First-principles data

ordered Zr$_{0.5}$Ti$_{1.5}$Se$_3$ in R-3, No. 148
functional: HSE06
maximum magnitude of the atomic-sphere moment μ(Ti): 1.12 μ_B

AgZn$_2$AlSe$_4$ in I-42m, No. 121, electrons in the conduction band
functional: r2SCAN with spin–orbit coupling
Seebeck coefficient at 900 K and a carrier concentration of 1e+18 cm⁻³: -394 μV K⁻¹
Seebeck coefficient at 900 K and a carrier concentration of 1e+19 cm⁻³: -206 μV K⁻¹
Seebeck coefficient at 900 K and a carrier concentration of 1e+20 cm⁻³: -73 μV K⁻¹

Fe$_2$V$_2$O$_7$ in C2/m, No. 12
functional: r2SCAN+U
Néel temperature: 22 K
mean-field estimate of the ordering temperature: 34 K
θ$_{CW}$: 23 K
magnon energy bandwidth: 8.0 meV
highest magnon speed: 0.83 km s⁻¹
minimum magnon velocity v$_{min}$: 0.50 km s⁻¹

La$_3$Al$_2$Si$_3$ in Cmcm, No. 63
functional: r2SCAN
electron occupation of the 3p subshell per silicon atom: 2.9
Si 3p-band center vs. E$_F$ (occupied states): -2.89 eV

Hf$_2$NbMn$_3$ in R-3m, No. 166
functional: HSE03
DOS near E$_F$ (about ±0.2 eV): 0.705 states/eV per atom
electron spin polarization in an energy window around E$_F$: 5.30 %
highest spin moment of any atom: 3.721 μ_B

Sc$_4$Mg$_3$Hf in P4/mmm, No. 123
functional: r2SCAN
interband imaginary permittivity ε″ at 0.5 eV: 60
interband imaginary permittivity ε″ at 0.75 eV: 46
interband imaginary permittivity ε″ at 1 eV: 38
interband imaginary permittivity ε″ at 1.25 eV: 26
interband imaginary permittivity ε″ at 1.5 eV: 21
interband imaginary permittivity ε″ at 2 eV: 14

Y$_5$CoSe$_4$ in I4/m, No. 87
functional: r2SCAN
Y 4d partial density of states at the Fermi level per eV per Y atom: 0.18
Co 3d partial density of states at the Fermi level per eV per Co atom: 0.097
Se 4p partial density of states at the Fermi level per eV per Se atom: 0.018

SnO$_2$ in Pnma, No. 62, (001) slab, 11.3 Å film
functional: TASK
surface electron affinity (EA): 5.65 eV
experiment: SnO2 (P42/mnm): surface electron affinity 4.8 eV

CaMgSi$_2$O$_6$ in C2/c, No. 15
functional: r2SCAN
second-order elastic constant C$_{46}$: 5.9 GPa

ZrFe$_3$Zn$_9$ in C2/m, No. 12
functional: r2SCAN
atomic volume: 14.2 A^3/atom

Ba$_3$AlGe$_2$ in Pnma, No. 62
functional: r2SCAN
minimum Al–Ge interatomic distance: 2.58 Å
minimum Ba–Ge interatomic distance: 3.31 Å

Ag$_2$BaSiTe$_4$ in I222, No. 23, temperature: 300
functional: Boltzmann equation in PET-MAD, on a structure that the potential relaxed and DFT didn't
average phonon linewidth-to-frequency ratio at 300 K from the Boltzmann transport equation with a machine-learned interatomic potential: 18.09 %

AuNb(PO$_4$)$_2$ in C2/m, No. 12
functional: r2SCAN with spin–orbit coupling
remark: The undoped crystal's own electrons and holes change the coefficient by 10 μV/K or more up to 10¹⁹ per cm³ at 900 K, and the second set's often at heavier doping and lower temperature too. Those values hang on the gap, and on giving electrons and holes the same relaxation time. r2SCAN usually makes a gap too narrow. HSE06 gives these bands a gap of 2.25 eV; The holes are so heavy that they may hop rather than move in bands, which the calculation assumes
undoped electrical conductivity over relaxation time at 900 K: 0.0026 ×10¹⁸ per Ω m s

ScCuZn$_2$ in Fm-3m, No. 225
functional: r2SCAN
R at λ = 450 nm: 37 %
R at λ = 550 nm: 45 %
R at λ = 633 nm: 58 %
R at λ = 650 nm: 58 %

As2K3S8Sm in C2/c
functional: rev-vdW-DF2
heat of formation: -0.96 eV atom⁻¹

Y3Rh4In in P4/mmm
functional: r2SCAN
plasma energy: 3.34 eV
r.m.s. Fermi speed: 4.32 ×10⁵ m/s
product of resistivity and mean free path: 22.0 ×10⁻¹⁶ Ω m²
smallest principal plasma frequency: 3.11 eV
maximum Drude plasma frequency: 3.78 eV
resistivity–mean free path product along the best axis: 19.8 ×10⁻¹⁶ Ω m²